Computed values

formula & space group & theory & result \\
\hline
Ca1 Cr1 F5 & #15 & DFT-PBEsol & cell volume 391.5 Å³; number of formula units Z 4 \\
Ag12 Au1 Cu1 & #65 & DFT-PBEsol & cell volume V (28 atoms) 455.9 Å³; volume per atom 16.28 Å³ \\
indium bismuthide & #187 & DFT-PBEsol & unit cell volume (Z = 1) 56.59 Å³ \\
yttrium monoselenide & #216 & SCAN & volume of the unit cell 257.8 Å³; number of atoms in the cell 8 \\
AuBe5-type ZrNi₅ & - & r2SCAN+rVV10 & unit-cell volume 290.8 Å³; number of formula units Z 4 \\
Co2 Mo3 Ru10 Ta1 & #139 & DFT-r2SCAN & conventional cell volume 440.1 Å³; number of formula units Z 2 \\
Ag2 Pd1 & #62 & DFT-r2SCAN & unit cell volume 199.5 Å³; number of formula units Z 4 \\
Ba2SnO4 & Pbam & r2SCAN+D3(BJ) & conventional cell volume 233.5 Å³; number of formula units Z 2 \\